DFT results

Task: estimate the DFT-r2SCAN result for PtRhRuW [Pmmm, no. 47].
Answer: partial DOS of W 5d states at E_F per eV and W atom 0.83, partial DOS of Ru 4d states at E_F per eV and Ru atom 0.83, partial DOS of Rh 4d states at E_F per eV and Rh atom 0.78 and partial DOS of Pt 5d states at E_F per eV and Pt atom 0.50

Q: What does DFT-r2SCAN give for Pt4Cu3Ga2 [C2/m]?
A: The partial DOS of Pt 5d states at E_F per eV and Pt atom is 0.22, the partial DOS of Cu 3d states at E_F per eV and Cu atom is 0.11, the partial DOS of Ga 4s states at E_F per eV and Ga atom is 0.055 and the partial DOS of Ga 4p states at E_F per eV and Ga atom is 0.23.

Q: What does r2SCAN+U give for Cu₃Fe₄MgO₁₂ [Im-3, no. 204]?
A: The partial DOS of Cu 3d states at E_F per eV and Cu atom is 0.034, the partial DOS of Fe 3d states at E_F per eV and Fe atom is 0.094 and the partial DOS of O 2p states at E_F per eV and O atom is 0.10.

Q: What does DFT-r2SCAN give for Al₃InY₃ [C2/m, no. 12]?
A: The partial DOS of Y 4d states at E_F per eV and Y atom is 0.82, the partial DOS of In 5s states at E_F per eV and In atom is 0.024, the partial DOS of In 5p states at E_F per eV and In atom is 0.22 and the partial DOS of Al 3p states at E_F per eV and Al atom is 0.25.

Task: estimate the DFT-r2SCAN result for Ni₂Sc₂Sn [Cmmm, no. 65].
Answer: partial DOS of Sc 3d states at E_F per eV and Sc atom 0.61, partial DOS of Ni 3d states at E_F per eV and Ni atom 0.38, partial DOS of Sn 5s states at E_F per eV and Sn atom 0.041 and partial DOS of Sn 5p states at E_F per eV and Sn atom 0.47

Q: What does DFT-r2SCAN give for CaSrZn [P4/mmm, no. 123]?
A: The partial DOS of Sr 4d states at E_F per eV and Sr atom is 0.94, the partial DOS of Ca 3d states at E_F per eV and Ca atom is 0.63 and the partial DOS of Zn 3d states at E_F per eV and Zn atom is 0.006.

Task: estimate the DFT-r2SCAN result for Sc2PdSi3 [Cm].
Answer: partial DOS of Sc 3d states at E_F per eV and Sc atom 0.62, partial DOS of Pd 4d states at E_F per eV and Pd atom 0.15 and partial DOS of Si 3p states at E_F per eV and Si atom 0.21

Q: What does DFT-r2SCAN give for AuLa₃Rh₈ [R-3m, no. 166]?
A: The partial DOS of La 5d states at E_F per eV and La atom is 0.30, the partial DOS of La 4f states at E_F per eV and La atom is 0.049, the partial DOS of Rh 4d states at E_F per eV and Rh atom is 0.78 and the partial DOS of Au 5d states at E_F per eV and Au atom is 0.12.